Calculated properties

r²SCAN+SOC predicts that WSrF6 (space group P312) has a unit-cell volume of 135.9 Å³ and a number of formula units Z of 1.